hexagonal MgCo$_3$Ru$_3$P$_4$ in P-6m2 / r²SCAN / convex hull distance ΔE$_{hull}$: 19 meV atom⁻¹ / energy of cohesion: 4.96 eV per atom / electronic DOS g(E$_F$): 0.59 per eV per atom / band value of the electronic specific heat coefficient: 15.4 mJ/(mol K²) / density: 7.63 g/cm³
orthorhombic FrNiCoF$_6$ in Imma / r²SCAN+U / heat capacity at constant volume (50 K): 53.1 J/(mol K) / heat capacity at constant volume (100 K): 106.2 J/(mol K) / heat capacity at constant volume (200 K): 167.4 J/(mol K) / heat capacity at constant volume (298 K): 193.5 J/(mol K) / heat capacity at constant volume (600 K): 216.0 J/(mol K) / heat capacity at constant volume (1000 K): 221.4 J/(mol K)
cubic CaCu$_3$O$_4$ in Pm-3n / r²SCAN / heat capacity at constant volume (50 K): 16.8 J/(mol K) / heat capacity at constant volume (100 K): 62.4 J/(mol K) / heat capacity at constant volume (200 K): 129.6 J/(mol K) / heat capacity at constant volume (298 K): 160.8 J/(mol K) / heat capacity at constant volume (600 K): 188.8 J/(mol K) / heat capacity at constant volume (1000 K): 195.2 J/(mol K)
orthorhombic La$_3$AuZn in Cmcm / r²SCAN / convex hull distance ΔE$_{hull}$: 49 meV atom⁻¹ / energy of cohesion: 3.80 eV per atom / electronic DOS g(E$_F$): 0.75 per eV per atom / band value of the electronic specific heat coefficient: 8.85 mJ/(mol K²) / density: 7.73 g/cm³ / ΔE$_f$ with SOC: -0.470 eV per atom
orthorhombic HfTiN in Cmmm / r²SCAN, quasi-harmonic to first order, at constant pressure, with the electrons' part, if any / heat capacity at constant pressure at room temperature (r2SCAN): 62.7 J/(mol K)
monoclinic Fe$_3$PdAl$_4$ in P2/m / r²SCAN / convex hull distance ΔE$_{hull}$: 40 meV atom⁻¹ / energy of cohesion: 4.43 eV per atom / electronic DOS g(E$_F$): 0.36 per eV per atom / band value of the electronic specific heat coefficient: 6.72 mJ/(mol K²) / density: 6.09 g/cm³
Hf3Au4Al2 in C2/m / r²SCAN / convex hull distance ΔE$_{hull}$: 53 meV atom⁻¹ / energy of cohesion: 5.00 eV per atom / electronic DOS g(E$_F$): 0.53 per eV per atom / band value of the electronic specific heat coefficient: 11.25 mJ/(mol K²) / density: 14.17 g/cm³ / ΔE$_f$ with SOC: -0.600 eV per atom
rock-salt SnSe in Fm-3m / LDA / isotropically averaged linear thermal expansion coefficient (TEC) at room temperature: 17.82 10⁻⁶/K / Grüneisen parameter at room temperature: 2.171 / isobaric heat capacity C$_p$ at room temperature: 50.62 J/(mol K) / entropy S at T = 298.15 K: 91.60 J/(mol K) [measured: SnSe (Pnma): standard entropy 89.5 J/(mol K) (298.15 K); SnSe (orthorhombic, Pnma): heat capacity 12.7 cal/(mol K) (300 K)]
NaScCu2P2 in P-3m1 / r²SCAN / convex hull distance ΔE$_{hull}$: 0.0 meV atom⁻¹ / energy of cohesion: 4.06 eV per atom / electronic DOS g(E$_F$): 0.13 per eV per atom / band value of the electronic specific heat coefficient: 1.86 mJ/(mol K²) / density: 4.22 g/cm³
tetragonal Ti$_4$IrSb$_2$ in I4/mcm / r²SCAN / convex hull distance ΔE$_{hull}$: 55 meV atom⁻¹ / energy of cohesion: 5.06 eV per atom / electronic DOS g(E$_F$): 0.47 per eV per atom / band value of the electronic specific heat coefficient: 7.77 mJ/(mol K²) / density: 7.58 g/cm³ / ΔE$_f$ with SOC: -0.643 eV per atom
Hf2ZrGe in Cmcm / r²SCAN / convex hull distance ΔE$_{hull}$: 54 meV atom⁻¹ / energy of cohesion: 6.09 eV per atom / electronic DOS g(E$_F$): 0.69 per eV per atom / band value of the electronic specific heat coefficient: 6.48 mJ/(mol K²) / density: 10.44 g/cm³ / ΔE$_f$ with SOC: -0.520 eV per atom
monoclinic Li$_2$MnSnS$_4$ in Pc / r²SCAN / heat capacity at constant volume (50 K): 44.0 J/(mol K) / heat capacity at constant volume (100 K): 93.6 J/(mol K) / heat capacity at constant volume (200 K): 154.4 J/(mol K) / heat capacity at constant volume (298 K): 176.0 J/(mol K) / heat capacity at constant volume (600 K): 193.6 J/(mol K) / heat capacity at constant volume (1000 K): 197.6 J/(mol K)
cubic MgNi$_2$Sb in Fm-3m / PBEsol+DMFT / electronic specific-heat coefficient γ: 4.456 mJ/(mol K²)
orthorhombic VGe$_2$ in Fmmm / PBEsol+DMFT / electronic specific-heat coefficient γ: 3.612 mJ/(mol K²)
tetragonal Pd$_2$AuBi in P4/mmm / r²SCAN / convex hull distance ΔE$_{hull}$: 105 meV atom⁻¹ / energy of cohesion: 3.59 eV per atom / electronic DOS g(E$_F$): 0.62 per eV per atom / band value of the electronic specific heat coefficient: 5.84 mJ/(mol K²) / density: 13.99 g/cm³ / ΔE$_f$ with SOC: -0.062 eV per atom
hexagonal Ba$_2$Sr$_3$InAl$_5$ in P-6m2 / r²SCAN / convex hull distance ΔE$_{hull}$: 24 meV atom⁻¹ / energy of cohesion: 3.04 eV per atom / electronic DOS g(E$_F$): 0.65 per eV per atom / band value of the electronic specific heat coefficient: 16.8 mJ/(mol K²) / density: 3.83 g/cm³
monoclinic AgGeTeO$_6$ in C2/c / r²SCAN / heat capacity at constant volume (50 K): 24.3 J/(mol K) / heat capacity at constant volume (100 K): 63.0 J/(mol K) / heat capacity at constant volume (200 K): 125.1 J/(mol K) / heat capacity at constant volume (298 K): 162.9 J/(mol K) / heat capacity at constant volume (600 K): 205.2 J/(mol K) / heat capacity at constant volume (1000 K): 216.9 J/(mol K)
GdRu2B2 in Fddd / r²SCAN / heat capacity at constant volume (50 K): 26.5 J/(mol K) / heat capacity at constant volume (100 K): 54.0 J/(mol K) / heat capacity at constant volume (200 K): 84.5 J/(mol K) / heat capacity at constant volume (298 K): 100.5 J/(mol K) / heat capacity at constant volume (600 K): 117.0 J/(mol K) / heat capacity at constant volume (1000 K): 122.0 J/(mol K)
Th2Zn17-type Sm$_2$Zn$_{17}$ / r²SCAN / convex hull distance ΔE$_{hull}$: 0.0 meV atom⁻¹ / electronic DOS g(E$_F$): 0.20 per eV per atom / band value of the electronic specific heat coefficient: 9.1 mJ/(mol K²) / density: 7.88 g/cm³
orthorhombic CuAg$_2$Au$_2$Zn in Pmc2$_1$ / r²SCAN / convex hull distance ΔE$_{hull}$: 20 meV atom⁻¹ / energy of cohesion: 3.09 eV per atom / electronic DOS g(E$_F$): 0.23 per eV per atom / band value of the electronic specific heat coefficient: 3.18 mJ/(mol K²) / density: 12.89 g/cm³ / ΔE$_f$ with SOC: -0.100 eV per atom
Co2Ni2Cu in P-3m1, (10-10) surface, 4.3 Å film / PBEsol+DMFT / electronic specific-heat coefficient γ: 128.45 mJ/(mol K²)
tetragonal Sr$_5$Ag$_2$O$_8$ in I4/mmm / r²SCAN / heat capacity at constant volume (50 K): 69 J/(mol K) / heat capacity at constant volume (100 K): 164 J/(mol K) / heat capacity at constant volume (200 K): 272 J/(mol K) / heat capacity at constant volume (298 K): 318 J/(mol K) / heat capacity at constant volume (600 K): 358 J/(mol K) / heat capacity at constant volume (1000 K): 368 J/(mol K)
cubic UPt$_4$Ge$_{12}$ in Im-3 / r²SCAN / convex hull distance ΔE$_{hull}$: 24 meV atom⁻¹ / energy of cohesion: 4.72 eV per atom / electronic DOS g(E$_F$): 0.51 per eV per atom / band value of the electronic specific heat coefficient: 20.4 mJ/(mol K²) / density: 9.78 g/cm³ / ΔE$_f$ with SOC: -0.318 eV per atom [measured: Sommerfeld coefficient 156.1 mJ/(mol K²) (filled skutterudite)]
orthorhombic La$_2$Ni$_2$Au in Cmmm, (001)-plane biaxial strain: -2.4% / PBEsol+DMFT / electronic specific-heat coefficient γ: 11.545 mJ/(mol K²)